Computed values

Ba₃Pt₃Sn [Cmcm, #63] | r2SCAN meta-GGA | unscreened Drude plasma frequency ħω_p: 2.88 eV | smallest eigenvalue of the unscreened plasma frequency tensor: 1.22 eV | first (lowest) plasmon energy: 10.26 eV | solar absorptance at zero transmittance: 50 % | luminous transmittance of a 10 nm thick film: 36 % | hyperbolic bandwidth: 0.00 eV
RbBeUS₄ [P2₁/m, #11] | r2SCAN meta-GGA | DOS effective mass m_d* of the conduction band: 5.1 m_e | effective density of states in the conduction band at 300 K: 2.9e+20 per cm³ | energy difference from the first conduction band to the next with the same spin: 0.26 eV | effective mass (holes): 0.46 m_e | m_dh*: 0.92 m_e | valence-band effective DOS at 300 K: 2.2e+19 per cm³
Ba₆PtCuAu₂ [R3, #146] | r2SCAN meta-GGA | Au 5d PDOS per atom integrated over occupied states: 9.9 | barycentre of the filled part of the Au 5d band referenced to the Fermi energy: -4.76 eV
LiAlB₁₄ [Imma, #74], temperature: 600 K | r2SCAN meta-GGA | force from third-order IFCs as % of that from second-order IFCs at classical thermal displacements: 17
Ir₂Ga₃ [P3̄m1, #164] | DFT (PBEsol) | V/N: 15.6 Å^3/atom
NiAs-type ScTe | PBEsol+SOC | room-temperature resistivity: 46.0 μΩ cm
PtP₂O₆ [Pmna, #53], nitrogen incorporated on the oxygen sublattice, Wyckoff position 4g (0.25, 0.35, 0.25) | r2SCAN with HSE06 band edges (remark: further charges may be stable) | emission bandwidth at 300 K for electron capture by a center of charge 0: 0.64 eV
Y₂CuGe₂O₈ [Cm, #8] | r2SCAN+U | calculated minimum direct band gap: 2.44 eV
HfRuIr₆ [P4/mmm, #123] | r2SCAN meta-GGA | absorption cross section per unit volume of a small sphere in water from 400 to 700 nm: 9.5 μm²/μm³ | absorption cross section per unit volume of a small sphere in water from 700 to 1350 nm: 2.9 μm²/μm³
BaAg₂ZnIn [Imm2, #44] | r2SCAN meta-GGA | Im ε_inter at ħω = 0.5 eV: 58 | Im ε_inter at ħω = 0.75 eV: 42 | Im ε_inter at ħω = 1 eV: 35 | Im ε_inter at ħω = 1.25 eV: 33 | Im ε_inter at ħω = 1.5 eV: 23 | Im ε_inter at ħω = 2 eV: 10
half-Heusler LiMgSb [F-43m] | GW (G0W0 from PBE) | calculated E_gap: 1.78 eV
Li₅MgZnAs₃ [Cm, #8] | ensemble Monte Carlo (on r2SCAN's valleys corrected by HSE06) | electron drift velocity at 100 kV/cm: 0.98 10⁷ cm/s
CaCoO₃ [P2₁/m, #11] | r2SCAN+U | average Bader volume of Ca: 10.3 Å^3 | average Bader volume of Co: 6.9 Å^3 | average Bader volume of O: 10.9 Å^3
Mn₄Co₅Zn [P4/mmm, #123] | r2SCAN meta-GGA | total magnetic moment per atom: 0.00 μ_B/atom
RbH₅P₂O₈ [C2/c, #15], hole-type charge carriers | HSE06+SOC (remark: The holes are so heavy that they may hop rather than move in bands, which the calculation assumes) | highest power factor normalised by the relaxation time at 300 K: 5.4 ×10¹⁰ W/(m K² s) | highest power factor normalised by the relaxation time at 600 K: 5.3 ×10¹⁰ W/(m K² s) | highest power factor normalised by the relaxation time at 900 K: 5.4 ×10¹⁰ W/(m K² s)
Ti8CuC3N4 [P4332] | r2SCAN meta-GGA | ρ: 5.39 g/cm³ | E_coh: 6.48 eV per atom | Fermi-level density of states: 0.334 per eV per atom
La3In2Ga4 [C2/m] | r2SCAN meta-GGA | ε′(633 nm): 4.1 | optical dielectric constant (imaginary part, 633 nm): 16
La₆Ni₆P₁₇ [I4̄3m, #217] | r2SCAN meta-GGA | absolute value of the nuclear quadrupole coupling constant of nickel: 14.2 MHz | highest Ni NQR frequency: 7.08 MHz
Y₂Ag₃Al₅ [Ibam, #72] | r2SCAN meta-GGA | Y 4d PDOS per atom integrated over occupied states: 2.1 | barycentre of the filled part of the Y 4d band referenced to the Fermi energy: -1.97 eV | Ag 4d PDOS per atom integrated over occupied states: 9.7 | barycentre of the filled part of the Ag 4d band referenced to the Fermi energy: -5.89 eV | Al 3p PDOS per atom integrated over occupied states: 2.4 | barycentre of the filled part of the Al 3p band referenced to the Fermi energy: -3.00 eV
Fm-3m Cu(111) on I-42d CuInS2(101) | r2SCAN+rVV10 (remark: this method failed a lab check: work of separation) | ideal work of separation: 1.53 J/m^2
BaSr₅Po₆ [C2/m, #12] | r2SCAN+rVV10 | calculated minimum direct band gap: 2.35 eV | calculated band gap with SOC: 1.12 eV
Eu₂Zn₂P₃ [C2/m, #12] | r2SCAN meta-GGA | heat of formation: -1.00 eV per atom
FrNiTiOF₅ [Imma, #74] | r2SCAN+U | energy separation to the next valence band of the same spin: 0.00 eV
MgCd₄Se₅ [I4̄, #82], cadmium monovacancy | HSE06 hybrid DFT (remark: further charges may be stable) | (+2/0) thermodynamic transition level above the valence band edge: 0.71 eV | (+2/0) thermodynamic transition level below the conduction band edge: 1.23 eV | (0/-2) thermodynamic transition level above the valence band edge: 0.93 eV | (0/-2) thermodynamic transition level below the conduction band edge: 1.01 eV